{"compound": "YK₂Cs₃F₉", "space_group": "No. 164", "method": "r2SCAN", "calculated bandgap energy [eV]": 0.00}
{"compound": "Ba₂GeO₄", "space_group": "No. 62", "method": "r2SCAN-L", "calculated bandgap energy [eV]": 4.55}
{"compound": "KY(CO3)2", "space_group": "C2/c", "method": "HSE06", "calculated bandgap energy [eV]": 6.19}
{"compound": "IrTiLi₄O₆", "space_group": "No. 5", "method": "HSE06", "calculated bandgap energy [eV]": 1.47}
{"compound": "Ti₂PbO₅(100) slab", "space_group": "No. 59", "system": "7.4 Å film", "method": "HSE06", "calculated bandgap energy [eV]": 4.36}
{"compound": "GaPSSe₃", "space_group": "No. 1", "system": "on the lattice of GaAsSSe3", "method": "PBE0", "calculated bandgap energy [eV]": 3.53}
{"compound": "Pb₂RaAs₂", "space_group": "No. 166", "method": "HSE06", "calculated bandgap energy [eV]": 0.19}
{"compound": "Sn₂Rh", "space_group": "No. 140", "system": "+2% biaxial strain in the (110) plane", "method": "HSE06", "calculated bandgap energy [eV]": 0.00, "experiment": "unstrained Sn2Rh (C16, I4/mcm): band gap = 0 eV (a metal, no gap)"}